{"formula": "NiS3SrZr", "sg": "Cmcm, #63", "xc": "DFT-r2SCAN", "principal EFG component V_zz at the Sr site [×10²¹ V/m²]": 2.24, "strontium electric field gradient (EFG) asymmetry parameter": 0.65, "absolute value of eQV_zz/h at the strontium nucleus [MHz]": 16.6, "Sr NQR frequency ν_NQR (highest line) [MHz]": 2.66, "principal EFG component V_zz at the Ni site [×10²¹ V/m²]": 1.55, "nickel electric field gradient (EFG) asymmetry parameter": 0.90}